Simulation summary

[r²SCAN] La₃Cd₄ intermetallic (Immm, no. 71): unit cell volume (Z = 2) = 399.8 Å³